DFT results

SevenNet-l3i5 (machine-learned potential) predicts that Al2CuInO4 [P-6m2] has a volume of the conventional unit cell (Z = 1) of 90.42 Å³.
MACE-MPA-0 (machine-learned potential) predicts that Fe3PtCo2 [Cmmm] (remark: doubtful: it relaxed to a cell whose proportions differ from the given one's by over 8%) has a volume of the conventional unit cell (Z = 2) of 150.1 Å³.
PET-OMat-S (machine-learned potential) gives CdHf5 [P4/mmm] a unit cell volume (6 atoms) of 133.0 Å³.
revPBE+D3 predicts that WOF4 [P-1] (remark: D3 may have made this false) has a volume of the conventional unit cell (Z = 4) of 380.9 Å³.
PBE gives Co4Sb6Sm [I-42m] a unit cell volume of 447.9 Å³ and a number of formula units Z of 2.
r2SCAN+D4 predicts that GeSbTe3 [R3m] has a unit cell volume (hexagonal axes, 15 atoms) of 454.8 Å³.
MACE-MPA-0 (machine-learned potential) gives AuK2NaO [P4/mmm] a conventional cell volume (Z = 1) of 132.4 Å³.
PBE predicts that D03 triiron aluminide has a cell volume V (Z = 4) of 189.1 Å³.
r²SCAN gives NpIrSn [Amm2] a cell volume (18 atoms) of 389.0 Å³.
SevenNet-l3i5 (machine-learned potential) gives Al6MoRu2 [Fmmm] a unit cell volume (Z = 4) of 519.0 Å³.
r²SCAN gives Ge2S2SnTe [P3m1] a unit-cell volume of 149.7 Å³, a number of formula units Z of 1 and a volume per atom of 24.95 Å³.
r2SCAN+D3(BJ) gives Mg2HfSiO6 [R3] a unit cell volume (hexagonal axes, 30 atoms) of 294.8 Å³.
SevenNet-0 (machine-learned potential) gives GeHfO8PbSi [P-1] a unit cell volume of 133.3 Å³, a number of formula units Z of 1 and a volume per atom of 11.11 Å³.
r2SCAN+rVV10 gives La2Mn2Se5 [Ima2] a unit cell volume of 951.5 Å³, a number of formula units Z of 4 and a volume per atom of 26.43 Å³.
PET-MAD-S 1.6 (machine-learned potential) predicts that Al4GaInN6 [Cm] has a volume of the conventional unit cell of 272.8 Å³ and a number of atoms in the cell of 24.
r2SCAN+rVV10 predicts that BrCl3CuFr2 [I4mm] has a unit cell volume of 444.8 Å³ and a number of formula units Z of 2.